First-principles data

At the r2SCAN+rVV10 level, tetragonal CuAl2(211) on a trigonal BaSb2O6(10-11) substrate (remark: this method failed a lab check: work of separation) shows a work of separation of 1.99 J/m².
According to r2SCAN+rVV10, tetragonal CrO2(100) on a tetragonal WSi2(001) substrate, coincidence cell 3 has a work of separation of 3.36 J/m², a shortest distance across of 1.61 Å and a contact potential of 1.87 eV.
According to r2SCAN+rVV10, ζ-Fe2N-type W2C(101) on a cubic Cs2SnCl6(111) substrate (remark: this method failed a lab check: work of separation) has a work of separation of 1.75 J/m².
At the r2SCAN+rVV10 level, cubic SrTiO3(100) on a trigonal Pr2O2S(01-11) substrate shows a work of separation of 1.55 J/m², a shortest distance across of 1.95 Å and an interface dipole of 0.64 eV.
At the r2SCAN+rVV10 level, Cu3Au-type HfIr3(111) on a hexagonal MoS2(0001) substrate (remark: this method failed a lab check: work of separation) shows a work of separation of 1.88 J/m².
According to r2SCAN+rVV10, tetragonal CuGaS2(110) on a t-HfO2(100) substrate has a work of separation of 1.30 J/m², a shortest distance across of 1.89 Å and an interface dipole of 2.32 eV.
According to r2SCAN+rVV10, cubic LuPd(110) on an orthorhombic SrN6(011) substrate (remark: this method failed a lab check: work of separation) has a work of separation of 0.98 J/m².
According to r2SCAN+rVV10, C49 ZrSi2(010) on a cubic ZrO2(111) substrate (remark: this method failed a lab check: work of separation) has a work of separation of 1.64 J/m².